Calculated properties

r2SCAN shifted to the HSE06 gap with spin–orbit coupling gives USr2O2N2 (I4/mmm) an ordinary refractive index at 589 nm of 2.82 and a refractive index n in the crystallographic c direction at λ = 589 nm of 2.21.

r2SCAN shifted to the HSE06 gap predicts that AgCa3O4 (Cmmm) has an index of refraction along a at a wavelength of 589 nm of 1.68, a refractive index for 589 nm light polarised parallel to the b-axis of 1.63 and a refractive index n in the crystallographic c direction at λ = 589 nm of 1.52.

r2SCAN+rVV10 shifted to the HSE06 gap predicts that Na2CsSbBr6 (R3) has an ordinary refractive index at 589 nm of 2.06 and a refractive index n in the crystallographic c direction at λ = 589 nm of 2.05.

r2SCAN shifted to the HSE06 gap gives TaSrO2N (Ama2) an index of refraction along a at a wavelength of 589 nm of 2.89, a refractive index for 589 nm light polarised parallel to the b-axis of 2.74 and a refractive index n in the crystallographic c direction at λ = 589 nm of 2.32.

r2SCAN+rVV10 shifted to the HSE06 gap predicts that C10H12N4O4 (P21) has a n(589 nm) at 15° from the a axis of 1.69, a refractive index for 589 nm light polarised parallel to the b-axis of 1.74 and a RI at 589 nm (17° from the c axis) of 1.85.

r2SCAN+U+rVV10 shifted to the HSE06 gap gives VRb3Br7 (Cm) a n(589 nm) at 33° from the a axis of 1.25, a refractive index for 589 nm light polarised parallel to the b-axis of 1.76 and a RI at 589 nm (15° from the c axis) of 1.77.

r2SCAN shifted to the HSE06 gap predicts that alpha-PbO2-type SnO2 (Pbcn) has an index of refraction along a at a wavelength of 589 nm of 1.99, a refractive index for 589 nm light polarised parallel to the b-axis of 1.99 and a refractive index n in the crystallographic c direction at λ = 589 nm of 2.02. As measured, SnO2 (P42/mnm) has a refractive index of 2.01 (single crystal, in the basal plane, typical value). As measured, SnO2 (cassiterite, P42/mnm) has a refractive index of 2.097 (at 589 nm, along c).

r2SCAN shifted to the HSE06 gap gives K2Ti(O2)F4·H2O (P21/c) a n(589 nm) nearly ⊥ bc of 1.52, a RI at 589 nm (6° from the c axis) of 1.56 and a refractive index for 589 nm light polarised parallel to the b-axis of 1.62.

r2SCAN shifted to the HSE06 gap predicts that Pu3LaCs2O12 (C2/m) has a n(589 nm) at 28° from the a axis of 2.13, a refractive index for 589 nm light polarised parallel to the b-axis of 2.16 and a RI at 589 nm (62° from the c axis) of 2.26.

r2SCAN+rVV10 shifted to the HSE06 gap predicts that Tl4FrBr5 (Immm) has an index of refraction along a at a wavelength of 589 nm of 2.17, a refractive index for 589 nm light polarised parallel to the b-axis of 2.14 and a refractive index n in the crystallographic c direction at λ = 589 nm of 2.16.

r2SCAN shifted to the HSE06 gap predicts that Zn2Sr3O4Cl2 (I4/mmm) has an ordinary refractive index at 589 nm of 1.95 and a refractive index n in the crystallographic c direction at λ = 589 nm of 1.92.

r2SCAN shifted to the HSE06 gap predicts that Ca4Al2Si2O11 (C2) has a n(589 nm) at 9° from the a axis of 1.76, a refractive index for 589 nm light polarised parallel to the b-axis of 1.76 and a refractive index n for 589 nm light polarised almost normal to the a–b plane of 1.79.